Calculated properties

SrCa3Ni [P-1]
functional: r2SCAN+rVV10
unit cell volume (Z = 2): 357.9 Å³